## (Al2O3)0.476(B2O3)0.429(ZrO2)0.095 glass
r2SCAN+rVV10 results
remark: a learned potential made the glass
harmonic specific heat at 500 K: 1.03 J/g·K
harmonic specific heat at 600 K: 1.10 J/g·K

## Ge42Se30S28 glass (at.%)
r2SCAN+rVV10 results
remark: a learned potential made the glass
harmonic specific heat at 100 K: 0.243 J/g·K
harmonic specific heat at 150 K: 0.303 J/g·K
harmonic specific heat at 200 K: 0.336 J/g·K
harmonic specific heat at 250 K: 0.354 J/g·K
harmonic specific heat at 300 K: 0.365 J/g·K
harmonic specific heat at 400 K: 0.377 J/g·K

## amorphous Hf68Si32 oxide
r2SCAN+rVV10 results
remark: a learned potential made the glass
harmonic specific heat at 500 K: 0.395 J/g·K
harmonic specific heat at 600 K: 0.412 J/g·K

## amorphous Si81Sr19 oxynitride with 38% N
r2SCAN+rVV10 results
remark: a learned potential made the glass
harmonic specific heat at 500 K: 0.803 J/g·K
harmonic specific heat at 600 K: 0.853 J/g·K

## Hf0.64Al0.36O1.3N0.35 glass
r2SCAN+rVV10 results
remark: a learned potential made the glass
harmonic specific heat at 500 K: 0.384 J/g·K
harmonic specific heat at 600 K: 0.399 J/g·K

## non-crystalline Fe67Ni5Si10P18 (at.%)
r2SCAN meta-GGA results
remark: a learned potential made the glass
harmonic specific heat at 500 K: 0.491 J/g·K
harmonic specific heat at 600 K: 0.497 J/g·K

## Al2O3–Ta2O5 glass (76 mol% Al2O3, 24 mol% Ta2O5)
r2SCAN+rVV10 results
remark: a learned potential made the glass
harmonic specific heat at 100 K: 0.165 J/g·K
harmonic specific heat at 150 K: 0.272 J/g·K
harmonic specific heat at 200 K: 0.365 J/g·K
harmonic specific heat at 250 K: 0.440 J/g·K
harmonic specific heat at 300 K: 0.498 J/g·K
harmonic specific heat at 400 K: 0.579 J/g·K

## (Nb2O5)0.399(TiO2)0.601 glass
r2SCAN+rVV10 results
remark: a learned potential made the glass
harmonic specific heat at 100 K: 0.213 J/g·K
harmonic specific heat at 150 K: 0.331 J/g·K
harmonic specific heat at 200 K: 0.424 J/g·K
harmonic specific heat at 250 K: 0.493 J/g·K
harmonic specific heat at 300 K: 0.545 J/g·K
harmonic specific heat at 400 K: 0.613 J/g·K

## non-crystalline Ca70Mg30
r2SCAN meta-GGA results
remark: a learned potential made the glass
harmonic specific heat at 500 K: 0.697 J/g·K
harmonic specific heat at 600 K: 0.699 J/g·K

## (B2O3)0.408(TiO2)0.4(Al2O3)0.192 glass
r2SCAN+rVV10 results
remark: a learned potential made the glass
harmonic specific heat at 100 K: 0.275 J/g·K
harmonic specific heat at 150 K: 0.432 J/g·K
harmonic specific heat at 200 K: 0.569 J/g·K
harmonic specific heat at 250 K: 0.683 J/g·K
harmonic specific heat at 300 K: 0.779 J/g·K
harmonic specific heat at 400 K: 0.922 J/g·K

## amorphous C65B18N17 at 2.546 g/cm³
r2SCAN+rVV10 results
remark: a learned potential made the glass
harmonic specific heat at 500 K: 1.29 J/g·K
harmonic specific heat at 600 K: 1.45 J/g·K

## Si54H46 glass (1.704 g/cc)
r2SCAN+rVV10 results
remark: a learned potential made the glass
harmonic specific heat at 100 K: 0.360 J/g·K
harmonic specific heat at 150 K: 0.550 J/g·K
harmonic specific heat at 200 K: 0.717 J/g·K
harmonic specific heat at 250 K: 0.851 J/g·K
harmonic specific heat at 300 K: 0.954 J/g·K
harmonic specific heat at 400 K: 1.10 J/g·K

## amorphous In47Zn27Zr16Ga10 oxide
r2SCAN+rVV10 results
remark: a learned potential made the glass
harmonic specific heat at 500 K: 0.477 J/g·K
harmonic specific heat at 600 K: 0.491 J/g·K

## Se80P10Te10 glass
r2SCAN+rVV10 results
remark: a learned potential made the glass
harmonic specific heat at 500 K: 0.309 J/g·K
harmonic specific heat at 600 K: 0.311 J/g·K

## As32Se68 glass (at.%)
r2SCAN+rVV10 results
remark: a learned potential made the glass
harmonic specific heat at 100 K: 0.227 J/g·K
harmonic specific heat at 150 K: 0.268 J/g·K
harmonic specific heat at 200 K: 0.289 J/g·K
harmonic specific heat at 250 K: 0.299 J/g·K
harmonic specific heat at 300 K: 0.306 J/g·K
harmonic specific heat at 400 K: 0.312 J/g·K

## amorphous Sb11Se82S7
r2SCAN+rVV10 results
remark: a learned potential made the glass
harmonic specific heat at 500 K: 0.305 J/g·K
harmonic specific heat at 600 K: 0.306 J/g·K